Computed values

YCl2 in R3m
functional: r2SCAN+rVV10
computed band gap: 0.36 eV

Fe2RuIn3 in P4/mmm
functional: MGGAC
computed band gap: 0.00 eV

Ga4NP2Bi in Pmm2
functional: HSE
computed band gap: 0.00 eV

Tl4CdHgSi2Te8 in P-42m
functional: ωB97X
computed band gap: 4.81 eV